Q: What does SevenNet-l3i5 (machine-learned potential) give for C36 Co$_2$Ti (P6$_3$/mmc, No. 194)?
A: The volume of the unit cell is 294.5 Å³ and the number of formula units Z is 8.

Task: estimate the r2SCAN result for RuFe$_3$Ta$_2$ (P6$_3$/mmc, No. 194).
Answer: unit cell volume 167.3 Å³ and number of formula units Z 2

Task: estimate the PBE result for NbTaLiNaO$_6$ (C2, No. 5).
Answer: cell volume V 266.8 Å³ and number of formula units Z 2

Task: estimate the PBEsol result for TaGaCu$_4$O$_8$ (I-4m2, No. 119).
Answer: unit cell volume 321.9 Å³ and number of atoms in the cell 28

Q: What does PBEsol give for Au$_4$LaKO$_8$ (I-4, No. 82)?
A: The volume of the unit cell is 391.8 Å³, the number of formula units Z is 2 and the volume per atom is 13.99 Å³.

Q: What does MACE-MPA-0 (machine-learned potential) give for Ba2ZrTiO6 (P4mm)?
A: The volume of the unit cell (10 atoms) is 144.7 Å³.

Q: What does PET-MAD-S 1.6+D3(BJ) (machine-learned potential) give for TeO2 (Pmc21)?
A: The unit cell volume (24 atoms) is 360.7 Å³ and the volume per atom is 15.03 Å³.

Task: estimate the PBE+U result for double perovskite Ba2MnMoO6 (Fm-3m).
Answer: volume of the unit cell 566.0 Å³, number of atoms in the cell 40 and volume per atom 14.15 Å³

Task: estimate the PBE result for CsPbF$_3$ (cesium lead fluoride) (Amm2, No. 38).
Answer: conventional cell volume 463.5 Å³, number of formula units Z 4 and volume per atom 23.17 Å³

Q: What does MACE-MPA-0 (machine-learned potential) give for Ni$_5$Sc$_4$La (P4/mmm, No. 123)?
A: The conventional cell volume is 170.7 Å³ and the number of atoms in the cell is 10.

Q: What does PBEsol give for WSiO$_4$ (I4$_1$md, No. 109)?
A: The volume of the unit cell is 225.4 Å³, the number of formula units Z is 4 and the volume per atom is 9.392 Å³.

Q: What does PBE give for PdBe$_5$ (F-43m, No. 216)?
A: The volume of the conventional unit cell is 214.9 Å³, the number of atoms in the cell is 24 and the volume per atom is 8.954 Å³.